Calculated properties

| Crystal | Symmetry | System | Method | Calculated electronic band gap [eV] | expt. |
|---|---|---|---|---|---|
| SrSn2Te3 | P-3m1 | (11-20) surface, 11.3 Å film | DFT (r2SCAN) | 0.62 | - |
| CaCl2CuO2Sr | I4mm | - | hybrid DFT (HSE06) | 2.90 | - |
| titanium(II) sulfide | P-6m2 | - | hybrid DFT (HSE06) | 0.00 | - |
| neptunium tetrafluoride | C2/c | - | DFT (r2SCAN) | 1.55 | - |
| Sr4Se3S | R-3m | - | hybrid DFT (HSE06) | 3.09 | - |
| InGaAl2Sb4 (indium gallium aluminum antimonide) | Cm | - | hybrid DFT (HSE06) | 1.04 | - |
| Mg2PbH6 | P-31m | - | GLLB-SC | 2.32 | - |
| AuGaTe2 (gold gallium telluride) | P1 | - | r2SCAN+rVV10 | 0.43 | - |
| Ga4Bi3Sb (gallium bismuth antimonide) | P-43m | - | hybrid DFT (HSE06) | 0.00 | - |
| intermetallic Y4FeRuCo2 | Pm | -0.75% (010) biaxial strain | hybrid DFT (HSE06) | 0.00 | - |
| intermetallic LaPt2Al2 | P4/nmm | - | DFT (LDA) | 0.00 | - |
| Cs2F4I2Sn | I4/mmm | - | hybrid DFT (HSE06) | 4.14 | - |
| NaCuAl2O4 (sodium copper aluminum oxide) | R-3m | (2+2) SL | hybrid DFT (HSE06) | 2.86 | - |
| Sn2ZrS2Se4 | P-3m1 | - | CAM-B3LYP | 3.60 | - |
| chalcopyrite magnesium silicon phosphide | - | start: r²SCAN | GW (G0W0@r2SCAN) | 2.34 | band gap = 2.03 eV (chalcopyrite) |
| Cu2NbVO6 (copper niobium vanadium oxide) | R3 | -4.5% [0001] uniaxial strain, lateral dimensions fixed | DFT-PBEsol | 0.73 | - |
| LiTlInNbTe4 | I222 | - | TASK | 1.60 | - |
| Cu2VO5 | Pnnm | - | hybrid DFT (HSE06) | 1.57 | - |
| AsCaLaS | R3m | - | hybrid DFT (HSE06) | 1.17 | - |
| alpha-Mg2V2O7 | P21/c | -3% uniaxial strain along [010] | DFT (LDA) | 3.09 | - |
| CuMoO6Sb | P42nm | - | hybrid DFT (HSE06) | 2.19 | - |
| CaN2Cl2 | C2/m | - | hybrid DFT (HSE06) | 7.21 | - |
| C7H6N4O4 | P-1 | - | hybrid DFT (HSE06) | 2.04 | - |
| Sr3CdPtO6 (strontium cadmium platinum oxide) | R-3c | - | hybrid DFT (HSE06) | 3.74 | - |